Calculated properties

We ran r²SCAN+U on Fe₃O₁₀P₂ [No. 14] (calculated at 300 K) and found that its median mean free path Λ of thermal energy carriers is 23 nm, its median group speed of heat-conducting phonon modes is 3.2 km/s and its median phonon lifetime (heat-carrying modes) is 6.9 ps.
We ran r²SCAN+rVV10 on CuZnO₃H₃Cl [No. 11] (calculated at 300 K) and found that its median mean free path Λ of thermal energy carriers is 33 nm, its median group speed of heat-conducting phonon modes is 2.6 km/s and its median phonon lifetime (heat-carrying modes) is 12 ps.